Computed values

When Pt<sub>3</sub>SSe<sub>5</sub> [P31m] is calculated with CHGNet 0.3.0+D3(BJ) (machine-learned potential) (remark: doubtful: it relaxed to a cell whose proportions differ from the given one's by over 8%), the volume of the conventional unit cell (9 atoms) is 170.0 Å³.
We ran rVV10 on fcc Ar [Fm-3m] and found that its unit cell volume (4 atoms) is 138.1 Å³ and its volume per atom is 34.53 Å³.
When orthorhombic TmB18C3 [#44] is calculated with r2SCAN, the volume of the conventional unit cell (88 atoms) is 673.2 Å³.
We ran PBE+U on Ta<sub>2</sub>MnCdO<sub>7</sub> [Ima2] and found that its unit cell volume (44 atoms) is 573.3 Å³ and its volume per atom is 13.03 Å³.
When GaInFe<sub>4</sub>Y<sub>4</sub> [C2/m] is calculated with HSE06, the volume of the unit cell is 398.7 Å³, the number of formula units Z is 2 and the volume per atom is 19.94 Å³.
When alpha-krypton difluoride is calculated with SevenNet-0+D3(BJ) (machine-learned potential), the unit cell volume (6 atoms) is 120.7 Å³ and the volume per atom is 20.12 Å³.
We ran OFR2 on Mn2NbGa [Fm-3m] and found that its unit cell volume (16 atoms) is 210.2 Å³.
When Na2ClBr [R-3m] is calculated with PBE+D3(BJ), the unit-cell volume (hexagonal axes) is 286.0 Å³ and the number of formula units Z is 3.
When GaAlCu<sub>2</sub>Se<sub>2</sub>Te<sub>2</sub> [C2] is calculated with PET-OMAD-S (machine-learned potential), the unit cell volume is 385.3 Å³, the number of formula units Z is 2 and the volume per atom is 24.08 Å³.
We ran r2SCAN on Zr<sub>2</sub>Hf<sub>3</sub>N<sub>4</sub> [C2/m] and found that its volume of the unit cell (Z = 2) is 236.0 Å³.
When LaPdSiN [P4/nmm] is calculated with optB88-vdW, the conventional cell volume is 135.2 Å³, the number of atoms in the cell is 8 and the volume per atom is 16.91 Å³.
We ran PET-OMat-S (machine-learned potential) on Ni4N [Pm-3m] and found that its volume of the unit cell is 51.54 Å³ and its number of atoms in the cell is 5.